Compound  Symmetry  Functional  Result
TiAgGa2  P-6m2, hexagonal  GGA-PBEsol  cell volume 63.97 Å³; number of formula units Z 1; volume per atom 15.99 Å³
PdTe2 (palladium ditelluride)  P-3m1, trigonal  SevenNet-0 (machine-learned potential)  volume of the unit cell (3 atoms) 76.95 Å³
PtCo3Al4  P4/mmm, tetragonal  DFT-LDA  volume of the unit cell (Z = 1) 94.00 Å³
WMoVCrC2  P4mm, tetragonal  HSE  volume of the unit cell (Z = 1) 65.00 Å³
Sr2MnFeO6  P4/mmm  PET-OMat-S (machine-learned potential)  unit-cell volume (Z = 1) 118.1 Å³
Ga2Al2BP5  R3m, rhombohedral  r²SCAN  unit cell volume (hexagonal axes, 30 atoms) 561.2 Å³; volume per atom 18.71 Å³
LaGa6Si  P4/mmm, tetragonal  PET-MAD-S 1.6 (machine-learned potential)  volume of the unit cell (Z = 1) 156.1 Å³; volume per atom 19.51 Å³
Hf5ScFeSb2  Amm2  SCAN  unit-cell volume (Z = 2) 364.9 Å³
Sr3Rh2Pd2Sb4  P-3m1, trigonal  r²SCAN+rVV10  volume of the conventional unit cell 285.1 Å³; number of formula units Z 1
Rh2GaSi2  C2/m  PET-MAD-S 1.6 (machine-learned potential)  unit cell volume (Z = 2) 145.5 Å³
Zr2Ti4NbN7  R-3m, rhombohedral  r²SCAN+rVV10  cell volume (hexagonal axes) 435.7 Å³; number of formula units Z 3
KLuW2O8  C2/c  MS2  volume of the conventional unit cell 614.9 Å³; number of formula units Z 4
AgSnF8  P2/c, monoclinic  r²SCAN  unit-cell volume (20 atoms) 279.0 Å³
ordered ZnGe0.5Si0.5Sb2  I-4, tetragonal  optB88-vdW  unit cell volume (16 atoms) 472.7 Å³
PdF2-type nickel fluoride  -  r²SCAN  unit cell volume (Z = 4) 120.6 Å³
ω-zirconium  -  r²SCAN  unit cell volume (3 atoms) 69.41 Å³
Hf2Ti2CN3  P4mm  vdW-DF3-opt2  volume of the conventional unit cell 86.42 Å³; number of atoms in the cell 8
Li2Zn2AsP  P-4m2, tetragonal  GGA-PBE  volume of the unit cell 102.4 Å³; number of formula units Z 1
Ga2O3  Pbcn  r²SCAN  cell volume 189.1 Å³; number of formula units Z 4; volume per atom 9.453 Å³
Bi2ThO4Te  P4/mmm, tetragonal  HSE  unit-cell volume 144.4 Å³; number of formula units Z 1
NdRe6Si2  P4/mmm, tetragonal  r²SCAN  unit cell volume (Z = 1) 146.3 Å³
In5As2Sb3  R3m  PET-OMAD-S (machine-learned potential)  unit cell volume (hexagonal axes) 960.4 Å³; number of atoms in the cell 30; volume per atom 32.01 Å³
VNi2Ag  P4/mmm, tetragonal  r²SCAN+rVV10  unit-cell volume 50.40 Å³; number of formula units Z 1; volume per atom 12.60 Å³
ScIrTe3  Pca2_1, orthorhombic  r²SCAN  volume of the conventional unit cell 515.2 Å³; number of atoms in the cell 20
ordered Sn0.25Si0.75  Cm, monoclinic  r²SCAN  volume of the conventional unit cell 374.1 Å³; number of atoms in the cell 16
half-Heusler TiPtSn  -  optB86b-vdW  unit cell volume 237.0 Å³; number of atoms in the cell 12
RuCuAl4  R-3m, rhombohedral  optB86b-vdW  volume of the conventional unit cell (hexagonal axes) 296.8 Å³; number of atoms in the cell 18
ordered ZrRhAs0.5P0.5  P-4m2, tetragonal  PET-MAD-S 1.6 (machine-learned potential)  unit cell volume (6 atoms) 110.7 Å³; volume per atom 18.45 Å³
Bi2AlGaO6  Cm, monoclinic  HSE  unit cell volume 251.5 Å³; number of formula units Z 2
MgZnSn  F-43m, cubic  GGA-PBEsol  cell volume V (12 atoms) 257.1 Å³
WMoRuCu  Pmm2, orthorhombic  PET-MAD-S 1.6 (machine-learned potential)  unit cell volume (Z = 1) 56.65 Å³; volume per atom 14.16 Å³
ordered Cs0.5K0.25Rb0.25InO  P1, triclinic  GGA-PBEsol  conventional cell volume 304.2 Å³; number of atoms in the cell 12; volume per atom 25.35 Å³